Computed values

Cuᵢ in Hf₇SiO₁₆ (P1) was studied in r2SCAN meta-GGA, where its relaxation volume of one Cu interstitial equals 24.2 Å^3 and its change in total magnetization of the cell upon insertion of one Cu atom equals 1 μB.